Simulation summary

Ag₂CdGeTe₂Se₂ (C2, No. 5) | r2SCAN | total spin moment: 0.00 μB per formula unit
perovskite gadolinium manganite | RPBE | total spin moment: 3.0 μB per formula unit
MnPtF6 (R-3) | r2SCAN+rVV10 (remark: not the ground state) | total spin moment: 5.00 μB per formula unit
Tl₁₂Si₅O₁₆ (I4̄3m, No. 217) | r2SCAN | total spin moment: 0.00 μB per formula unit